Compound; Space group; Functional; Remark; Result
YHTe; P-6m2; r2SCAN+rVV10; -; unit cell volume (Z = 1) 58.11 Å³
Na2AuAs; Cmcm; r2SCAN meta-GGA; -; "unit cell volume 356.5 Å³; number of atoms in the cell 16; volume per atom 22.28 Å³"
tetragonal ScAg2Ga; #123; HSE06 hybrid DFT; -; "unit cell volume (Z = 1) 75.51 Å³; volume per atom 18.88 Å³"
triclinic Rb7LiPb8O12; #1; r2SCAN meta-GGA; -; "unit cell volume 675.9 Å³; number of formula units Z 1; volume per atom 24.14 Å³"
monoclinic Sc4AlSeS2; #10; r2SCAN+rVV10; -; "unit cell volume 154.2 Å³; number of atoms in the cell 8"
monoclinic CuIn2GeO6; #15; r2SCAN+rVV10; -; "unit cell volume (Z = 4) 490.0 Å³; volume per atom 12.25 Å³"
rhombohedral MgCdMn2Te4; #160; GGA-PBEsol; not the ground state; unit cell volume (hexagonal axes, 24 atoms) 771.1 Å³
orthorhombic PdAuPb8; #21; GGA-PBE; -; unit cell volume (Z = 2) 596.8 Å³
In2AlP2As; P3m1; GGA-PBEsol; -; "unit cell volume 146.8 Å³; number of atoms in the cell 6"
orthorhombic Cs2CdGe3S8; #19; HSE06+D3; -; "unit cell volume 1510 Å³; number of formula units Z 4"
Zn3InAlN4; Pc; r2SCAN meta-GGA; -; "unit cell volume 437.4 Å³; number of formula units Z 4"
trigonal Cu7Ag2; #162; EAM (force field); -; "unit cell volume 119.0 Å³; number of atoms in the cell 9"
cubic TiTaNbPd; #216; r2SCAN meta-GGA; -; "unit cell volume (Z = 4) 264.3 Å³; volume per atom 16.52 Å³"
X2-Y2SiO5; C2/c; GGA-PBEsol; -; unit cell volume (Z = 8) 847.4 Å³
monoclinic Cd3BiCl3; #6; vdW-DF3-opt2; doubtful: the cells may differ in a second way, such as a distortion that only some of them made, so their differences needn't come from the stated change; "unit cell volume 219.3 Å³; number of formula units Z 1"
triclinic Mg3ZnGe2Si2N8; #1; GGA-PBEsol; -; "unit cell volume 177.4 Å³; number of atoms in the cell 16; volume per atom 11.09 Å³"
trigonal Mg3Sb2; #164; PBEsol+D3(BJ); -; "unit cell volume 122.5 Å³; number of atoms in the cell 5"
hexagonal MgZn5; #189; PET-OMat-S (machine-learned potential); -; unit cell volume (6 atoms) 95.83 Å³
rhombohedral InGa3O6; #146; MACE-MPA-0 (machine-learned potential); -; "unit cell volume (hexagonal axes) 322.0 Å³; number of formula units Z 3; volume per atom 10.73 Å³"
B2 CoAl; Pm-3m; r2SCAN meta-GGA; -; unit cell volume (Z = 1) 22.50 Å³
Sc4Mg; I4/m; r2SCAN meta-GGA; -; unit cell volume (10 atoms) 247.2 Å³
Rb4Ge(P2Se6)2; Pca21; RPBE; it relaxed far from the starting structure; "unit cell volume 3281 Å³; number of formula units Z 4"
monoclinic Ca3LaIr; #12; r2SCAN meta-GGA; -; unit cell volume (20 atoms) 696.2 Å³
Sc4ZnAuAg6; I4mm; GGA-PBEsol; -; "unit cell volume 427.0 Å³; number of atoms in the cell 24; volume per atom 17.79 Å³"